Computed values

formula  space group  functional  remark  result
Fe3B  Cmcm  r²SCAN  metallic, and in good metals electrons carry most of the heat  K/G 1.96; longitudinal wave velocity 6.93 km/s; transverse speed of sound 3.82 km/s; average acoustic velocity 4.26 km/s; Debye temperature TD 590 K; κL,min 1.8 W m⁻¹ K⁻¹
LaNbRu2  P4/mmm  r²SCAN  -  reflectance (λ = 450 nm) 53 %; reflectance (λ = 550 nm) 57 %; reflectance (λ = 633 nm) 58 %; reflectance (λ = 650 nm) 60 %
Fe3Pd2Pt  Cmmm  r²SCAN  -  average Bader charge of Fe 0.65 e; average Bader charge of Pd -0.51 e; average Bader charge of Pt -0.92 e
Ti2MoC  C2/m  r²SCAN  -  lowest q = 0 optical phonon frequency ν_opt (minus sign if imaginary) 124.8 cm⁻¹